First-principles data

[DFT (r2SCAN)] KPt4Ga4 (I422, #97): ρ_calc = 10.21 g/cm^3, energy relative to competing phases = 84 meV/atom, cohesive energy of the solid = 4.45 eV atom⁻¹, electronic DOS g(EF) = 0.41 per eV per atom
[r2SCAN+U+rVV10] LiMnO2 (P21/c, #14): ρ_calc = 4.30 g/cm^3; vs measured: LiMnO2 (orthorhombic, Pmmn): density = 4.2 g/cm³
[DFT (r2SCAN)] Cs2RbHgF5 (Amm2, #38): ρ_calc = 5.17 g/cm^3, cohesive energy of the solid = 3.26 eV atom⁻¹
[DFT (r2SCAN)] PdBe3B (P213): ρ_calc = 5.16 g/cm^3, cohesive energy of the solid = 4.30 eV atom⁻¹, electronic DOS g(EF) = 0.15 per eV per atom
[r2SCAN+rVV10] K2PdC2 (P-3m1): ρ_calc = 2.97 g/cm^3, energy relative to competing phases = -14 meV/atom, cohesive energy of the solid = 4.38 eV atom⁻¹
[DFT (r2SCAN)] Be3As2 (P-4m2, #115): ρ_calc = 4.00 g/cm^3, energy relative to competing phases = 11 meV/atom, cohesive energy of the solid = 3.59 eV atom⁻¹
[DFT (r2SCAN)] CeCdN2 (P3m1): ρ_calc = 7.26 g/cm^3, cohesive energy of the solid = 4.49 eV atom⁻¹
[DFT (r2SCAN)] RbLi2Au3Bi2 (R-3m, #166): ρ_calc = 8.30 g/cm^3, energy relative to competing phases = 100 meV/atom, cohesive energy of the solid = 2.69 eV atom⁻¹, electronic DOS g(EF) = 0.03 per eV per atom
[DFT (r2SCAN)] Na2PbI4 (I4/mmm, #139): ρ_calc = 4.64 g/cm^3, energy relative to competing phases = 22 meV/atom, cohesive energy of the solid = 2.58 eV atom⁻¹
[DFT (r2SCAN)] BaZn2Ge2 (I4/mmm, #139): ρ_calc = 6.35 g/cm^3, cohesive energy of the solid = 2.99 eV atom⁻¹, electronic DOS g(EF) = 0.155 per eV per atom
[DFT (r2SCAN)] Na2CaCu2As2 (Pm): ρ_calc = 3.67 g/cm^3, cohesive energy of the solid = 3.10 eV atom⁻¹
[r2SCAN+rVV10] Cs2PbSn (Pnn2, #34): ρ_calc = 4.98 g/cm^3, cohesive energy of the solid = 2.34 eV atom⁻¹